Simulation summary

Within a model fitted to full electron-phonon transport (PBEsol, on bands fitted to HSE06's, with spin-orbit coupling), chalcopyrite-type CuPN2 (remark: not converged) is found to have a best power factor with holes, as a mean over directions, by a model fitted to full matrix elements of 22 μW/(cm K²).
Mg2Al2Se5 in P-3m1 was studied in a model fitted to full electron-phonon transport (PBEsol, on bands fitted to HSE06's, with spin-orbit coupling), where its best power factor with holes, as a mean over directions, by a model fitted to full matrix elements equals 2.1 μW/(cm K²).
Within a model fitted to full electron-phonon transport (PBEsol, on bands fitted to HSE06's), LiPN2 in I-42d (remark: not converged) is found to have a best power factor with holes, as a mean over directions, by a model fitted to full matrix elements of 31 μW/(cm K²).